Task: estimate the r2SCAN result for KAg2BiCl6 (space group R-3).
Answer: unit-cell parameter a 6.938 Å, cell length c 22.25 Å, ρ 3.634 g/cc and avg. NN distance r$_{NN}$ 2.763 Å

Task: estimate the r2SCAN result for Sm$_2$Ni$_2$Si$_2$Br (space group P-4m2, tetragonal).
Answer: weighted surface energy γ̄ (Wulff shape) 0.77 J/m², surface area fraction of the dominant form on the equilibrium crystal shape 49 %, equilibrium crystal shape (ECS) flatness 2.45, degree of elongation of the equilibrium particle shape 1, particle sphericity from the Wulff construction 0.81 and formation energy of a 5 nm nanoparticle -0.909 eV/atom

Q: What does r2SCAN+U give for AgCoAsO4 (space group I-4)?
A: The incompressibility is 66 GPa.

Task: estimate the r2SCAN+SOC result for Al on the In site in SrIr$_2$In$_2$ (space group I4/mmm, tetragonal) (1-in-10 replacement) (remark: doubtful: it includes the strain energy of another functional's geometry).
Answer: substitution energy -0.59 eV

Q: What does r2SCAN give for Ca$_2$Mg$_3$Pt$_2$In (space group Cm, monoclinic)?
A: The computed energy band gap is 0.00 eV.

Q: What does LDA give for Au$_4$BP (space group P4/mmm, tetragonal)?
A: The density of states within about 0.2 eV of the Fermi energy is 0.447 states/eV per atom.

Q: What does MACE-MPA-0 (machine-learned potential) give for Ir substituting for Ag in AgAlTe2 (space group I-42d) (1 in 10)?
A: The substitution energy is 2.06 eV.

Q: What does r2SCAN+rVV10 give for AgIn$_2$AsS$_2$ (space group I-4m2, tetragonal)?
A: The pressure coefficient of the band gap dE_g/dP is 32.1 meV/GPa, the computed bandgap volume deformation potential α$_V$ is -1.97 eV, the computed direct band gap deformation potential ∂E$_g$,dir/∂ln V is -1.97 eV and the bulk modulus −V(∂P/∂V) is 61.2 GPa.

Q: What does r2SCAN give for europium(II) hydride (EuH$_2$) (space group Pnma, orthorhombic) (at a temperature of 300 K)?
A: The intragranular κ$_{lat}$ along the a axis (grain size 100 nm) is 5.1 W/(m K), the lattice thermal conductivity along the b axis within a single 100 nm grain is 6.2 W/(m K) and the lattice thermal conductivity along the c axis within a single 100 nm grain is 5.3 W/(m K).

Task: estimate the r2SCAN result for Pr$_2$Mn$_2$O$_3$Se$_2$ (space group I4/mmm, tetragonal).
Answer: electron mass m* in the basal (ab) plane 0.65 m₀ and electron mass parallel to the c-axis 2.3 m₀

Task: estimate the r2SCAN+rVV10 result for Fm-3m Al(110) on P4/nmm LaCuOSe(100), fit 4.
Answer: minimum atom–atom distance between film and substrate 1.80 Å and interfacial dipole energy 1.31 eV

Task: estimate the r2SCAN+rVV10 shifted to the HSE06 gap result for Tc$_2$SeS$_3$ (space group P-1, triclinic).
Answer: refractive index at 589 nm nearly normal to the ab plane 3.34, RI at 589 nm (vibration direction 54° from a) 5.03 and index of refraction at 25° to the b-axis for a wavelength of 589 nm 5.45